Compound & Space group & System & Functional & Result \\
\hline
dolomite-type CaSn(BO$_{3}$)$_{2}$ & - & beryllium on the boron site ($\mathrm{Be_{B}}$) & r2SCAN with HSE06 band edges & zero-phonon transition energy for electron capture by the q = 0 defect 3.93 eV; lattice relaxation energy for electron capture by the 0 charge state 1.25 eV; average vibrational quantum for electron capture by a centre of charge 0 72 meV; Huang–Rhys factor (lower bound) for electron capture in the 0 charge state 17.4; classical barrier for electron capture by multiphonon emission at a center of charge 0 1.43 eV; emission peak energy for radiative electron capture in charge state 0 2.68 eV \\
InGa$_{3}$N$_{4}$ & Cm, monoclinic & interstitial nitrogen ($\mathrm{N_{i}}$) & r2SCAN with HSE06 band edges & ZPL (h⁺ capture at q = 0) 1.74 eV; Franck–Condon shift for hole capture at charge 0 0.75 eV; avg. phonon energy (h⁺ capture at q = 0) 90 meV; lower-bound Huang-Rhys factor for capture of a hole by the defect with charge 0 8.4; classical hole capture barrier (q = 0) 0.33 eV; luminescence peak if a centre of charge 0 captures a hole radiatively 1.00 eV \\
potassium lanthanum sulfide & R$\bar{3}$m, rhombohedral & nitrogen on the sulfur site ($\mathrm{N_{S}}$) & r2SCAN+rVV10 with HSE06 band edges & zero-phonon transition energy for electron capture by the q = 0 defect 2.22 eV; lattice relaxation energy for electron capture by the 0 charge state 0.63 eV; average vibrational quantum for electron capture by a centre of charge 0 27 meV; Huang–Rhys factor (lower bound) for electron capture in the 0 charge state 23.6; classical barrier for electron capture by multiphonon emission at a center of charge 0 1.00 eV; emission peak energy for radiative electron capture in charge state 0 1.59 eV \\
Nb2PS10 & P21212 & N on S's site, site 4c at 0.06 0.62 0.4 & r2SCAN+rVV10 with HSE06 band edges & zero-phonon transition energy for electron capture by the q = 0 defect 1.32 eV; lattice relaxation energy for electron capture by the 0 charge state 0.12 eV; average vibrational quantum for electron capture by a centre of charge 0 50 meV; emission peak energy for radiative electron capture in charge state 0 1.20 eV \\